Simulation summary

We ran r2SCAN meta-GGA on intermetallic La6RuAg5 (Cmmm) and found that its energy above the ground-state hull is 34 meV atom⁻¹, its cohesive energy per atom is 3.95 eV atom⁻¹, its electronic density of states at the Fermi level N(EF) is 0.92 per eV per atom, its bare electronic specific heat coefficient γ is 25.9 mJ/(mol K²) and its ρ is 7.64 g cm⁻³. We ran r2SCAN meta-GGA on intermetallic Ca2GaSn (P2_1/m) and found that its energy above the ground-state hull is 23 meV atom⁻¹, its cohesive energy per atom is 3.24 eV atom⁻¹, its electronic density of states at the Fermi level N(EF) is 0.36 per eV per atom, its bare electronic specific heat coefficient γ is 3.40 mJ/(mol K²), its ρ is 3.94 g cm⁻³ and its heat of formation with spin-orbit effects included is -0.679 eV atom⁻¹. We ran r2SCAN meta-GGA on intermetallic Y3ScGa12 (P4/mmm) and found that its energy above the ground-state hull is 44 meV atom⁻¹, its cohesive energy per atom is 3.68 eV atom⁻¹, its electronic density of states at the Fermi level N(EF) is 0.42 per eV per atom, its bare electronic specific heat coefficient γ is 16.0 mJ/(mol K²) and its ρ is 6.41 g cm⁻³. When Nb4Mo5 (P-3m1) is calculated with r2SCAN meta-GGA, the energy above the ground-state hull is 0.0 meV atom⁻¹, the cohesive energy per atom is 6.12 eV atom⁻¹, the electronic density of states at the Fermi level N(EF) is 0.51 per eV per atom, the bare electronic specific heat coefficient γ is 10.71 mJ/(mol K²) and the ρ is 9.48 g cm⁻³.